Computed values

## Ra4ZrTi2SnO12 in No. 160
G₀W₀@r2SCAN results
p-type Fermi surface complexity factor Nv*K* from G0W0: 1.3
assured hole Fermi-surface complexity factor Nv*K* at the G₀W₀ level: 1.3
assured DOS mass md* for holes from G₀W₀: 1.33 m0